DFT results

According to PET-MAD-S 1.6 (machine-learned potential), Cu₂ZnGeS₄ [#1] has a unit cell volume (16 atoms) of 297.1 Å³. At the PET-OMat-S (machine-learned potential) level, cubic Zr$_{4}$Co$_{4}$Sb$_{3}$As [P$\bar{4}$3m, no. 215] shows a unit cell volume of 220.3 Å³, a number of formula units Z of 1 and a volume per atom of 18.36 Å³. According to r2SCAN, monoclinic Ba$_{2}$Pd$_{2}$Zn [C2/c, no. 15] has a unit cell volume (Z = 4) of 528.6 Å³. According to r2SCAN, orthorhombic CaAuIn [Pnma, no. 62] has a unit cell volume of 287.6 Å³ and a number of formula units Z of 4.